Simulation summary

formula & space group & theory & remark & total spin moment [μB/formula unit] \\
\hline
SnCuCsS$_{3}$ & I-4m2 & r2SCAN+rVV10 & - & 0.00 \\
vasilite (Pd$_{16}$S$_{7}$) & - & DFT (r2SCAN) & - & 0.00 \\
MnBaSb$_{2}$ & P4/nmm & EV93 & - & 0.00 \\
Zr$_{4}$ON$_{3}$ & Pm-3m & DFT (r2SCAN) & - & 0.00 \\
Ni3Al4 & Cmmm & DFT (r2SCAN) & - & 0.00 \\
V$_{2}$GdO$_{4}$ & Fddd & r2SCAN+U+rVV10 & - & 0.00 \\
Ag$_{3}$PTe$_{4}$ & Pmn2$_{1}$ & r2SCAN+rVV10 & - & 0.00 \\
MoWC & Pmn2$_{1}$ & DFT (r2SCAN) & - & 0.00 \\
Ni$_{7}$CoB$_{4}$ & Cmm2 & PBEsol+SOC & another spin order may be lower & 0.76 \\
VMgCl$_{6}$ & R-3 & hybrid DFT (HSE06) & another spin order may be lower & 1.00 \\
Al$_{8}$GaRu$_{3}$Eu$_{3}$ & P4/mmm & PBE+U & another spin order may be lower & 7.06 \\
Hf$_{2}$SeS$_{3}$ & P-3m1 & r2SCAN+rVV10 & - & 0.00 \\
AuLaGe & F-43m & DFT (PBE) & - & 0.00 \\
VCa$_{3}$LiO$_{6}$ & R-3c & PBE+U & - & 0.00 \\
Hf2Ti4AuC4Cl3 & C2/m & DFT (PBEsol) & - & 0.00 \\
BeGaAlSiN4 & I-4 & DFT (r2SCAN) & - & 0.00 \\
BiInCsSb & C2/m & r2SCAN+rVV10 & - & 0.00 \\
LuSb3F12 & Cm & r2SCAN+D3 & - & 0.00 \\
PaGaLiBr$_{6}$ & P-31c & r2SCAN+rVV10 & - & 1.00 \\
Nb$_{3}$TeBr$_{4}$Cl$_{3}$ & P3m1 & r2SCAN+rVV10 & - & 0.00 \\
Mn3FePt4 & P4/mmm & DFT (r2SCAN) & not the ground state & 17.25 \\
Mn$_{5}$As$_{4}$ & I4/m & DFT (r2SCAN) & - & 0.00 \\
HfRbAsS & R3m & r2SCANh & - & 0.00 \\
K2MnO4 & Fd-3m & r2SCAN+U & - & 1.00 \\
Al$_{2}$BiAsO$_{6}$ & R3 & r2SCAN+rVV10 & - & 0.00 \\
Y4Sc3 & I4/mmm & DFT (r2SCAN) & - & 0.64 \\
ZnSb2F8 & C2/m & DFT (r2SCAN) & - & 0.00 \\
Mo$_{2}$Na$_{3}$Br$_{9}$ & Cm & r2SCAN+rVV10 & - & 6.00 \\
Th$_{8}$Mo$_{4}$O$_{49}$P$_{8}$ & P1 & r2SCAN+U & - & 0.00 \\
BiHg$_{4}$Pt$_{3}$Rb & P6/mmm & DFT (r2SCAN) & - & 0.00 \\
YPd2 & I4/mmm & DFT (r2SCAN) & - & 0.00 \\
RhSc$_{2}$Lu$_{4}$O$_{12}$ & P1 & DFT (PBEsol) & another spin order may be lower & 2.98 \\